First-principles data

We ran PET-OMat-S (machine-learned potential) on the Ta-Co compound TaCo2 in Fd-3m, #227 and found that its unit cell volume (24 atoms) is 303.1 Å³ and its volume per atom is 12.63 Å³.

When olivine-type NaLuGeO4 is calculated with r²SCAN, the unit cell volume is 373.0 Å³ and the number of atoms in the cell is 28.

We ran r²SCAN on the Ca-Ni-Ga compound Ca3Ni2Ga4 in C2/m, #12 and found that its unit cell volume is 365.4 Å³ and its number of atoms in the cell is 18.

We ran PBE+D3(BJ) on cesium lithium germanide (Cs3LiGe4) in Pnma, #62 and found that its unit cell volume is 1116 Å³, its number of formula units Z is 4 and its volume per atom is 34.88 Å³.

When the Ta-Pt compound Ta7Pt6 in R-3m, #166 is calculated with EAM (force field), the unit cell volume (hexagonal axes) is 676.0 Å³ and the number of formula units Z is 3.

When strontium magnesium platinum germanide (SrMg2PtGe) in I4mm, #107 is calculated with GGA-PBEsol, the unit cell volume is 221.4 Å³, the number of atoms in the cell is 10 and the volume per atom is 22.14 Å³.

When Ni in Fm-3m, #225 is calculated with GGA-PBE, the unit cell volume is 43.51 Å³, the number of atoms in the cell is 4 and the volume per atom is 10.88 Å³.

We ran r²SCAN on TlNiCoSe2 in P4/nmm and found that its unit cell volume (10 atoms) is 205.5 Å³.